Simulation summary

r2SCAN+rVV10 run on Sr3Mg2Au2Te2 (R-3m) finished: unit cell volume (hexagonal axes) = 831.3 Å³, number of formula units Z = 3, volume per atom = 30.79 Å³
HSE06 hybrid DFT run on TiSi4O10 (I-4) finished: unit cell volume = 1024 Å³, number of atoms in the cell = 60
r2SCAN meta-GGA run on SmMnC2 (Amm2) finished: unit cell volume (Z = 2) = 107.5 Å³
r2SCAN meta-GGA run on Sr2PdAu (P21/m) finished: unit cell volume (Z = 2) = 227.1 Å³, volume per atom = 28.39 Å³
r2SCAN meta-GGA run on RbBa2Nb3O10 (Cm) finished: unit cell volume = 479.4 Å³, number of atoms in the cell = 32
HSE06 hybrid DFT run on orthorhombic YF3 (Pnma) finished: unit cell volume = 197.9 Å³, number of formula units Z = 4
HSE06 hybrid DFT run on CdCN2 (R-3m) finished: unit cell volume (hexagonal axes) = 159.9 Å³, number of formula units Z = 3
DFT (PBEsol) run on Mg2SnCdTe4 (C2/m) finished: unit cell volume = 439.9 Å³, number of atoms in the cell = 16